Simulation summary

Crystal	Space group	System	Method	Remark	Result	observed
Ruddlesden–Popper Ba3Sn2O7	-	N replacing O (N_O), site 8g at 0 0.5 0.1, in the growth that favours it most	r2SCAN with HSE06 band edges	-	formation energy (charge +1, Fermi level at VBM) 1.66 eV; formation energy (charge 0, Fermi level at VBM) 2.90 eV; formation energy (charge -1, Fermi level at VBM) 5.23 eV	-
3C-silicon carbide	F-43m, cubic	conduction electrons	HSE06+SOC	-	peak τ-scaled power factor σS²/τ at room temperature 7.7 ×10¹⁰ W/(m K² s); peak τ-scaled power factor σS²/τ at 600 K 21 ×10¹⁰ W/(m K² s); peak τ-scaled power factor σS²/τ at 900 K 38 ×10¹⁰ W/(m K² s)	-
monoclinic cobalt metagermanate	-	-	r2SCAN+U	-	rms displacement of O along the a axis at 298 K 0.081 Å; u_rms(O) along b at 298 K 0.081 Å; square root of the c-axis mean-square displacement (MSD) of O at 298 K 0.077 Å	-
ScInSe2	R3m	holes	HSE06+SOC	-	S (900 K, doping 1e+18 cm⁻³) 79 uV/K; S (900 K, doping 1e+19 cm⁻³) 173 uV/K; S (900 K, doping 1e+20 cm⁻³) 109 uV/K	-
FeIrRh3	Cm, monoclinic	-	r2SCAN meta-GGA	not the ground state	Ir–neighbour distance averaged over the 12 closest atoms 2.679 Å; Rh–neighbour distance averaged over the 12 closest atoms 2.682 Å	-
Cu6GeTaS8	P63mc, hexagonal	-	r2SCAN meta-GGA	-	number of electrons in occupied 3p states per S atom 4.7; occupied S 3p band center relative to the Fermi level -3.75 eV	-
cubic lanthanum oxyfluoride	F-43m, cubic	-	r2SCAN meta-GGA	-	E_above_hull 49 meV/atom; crystal binding energy relative to isolated atoms 6.66 eV per atom; density ρ 6.09 g/cm³	LaOF (CaF2 type, Fm-3m): density = 6 g/cm³ (X-ray density from lattice constants, X-ray diffraction)
Ag2MgSnS4	I-4	-	r2SCAN meta-GGA	-	electron Fröhlich parameter α_e 0.477; polaronic binding energy of a conduction electron 17 meV; electron-polaron mass m_pol 0.23 m₀; valence-band Fröhlich constant 0.997; binding energy E_pol of a hole polaron 35 meV; average longitudinal optical (LO) phonon energy 35 meV	-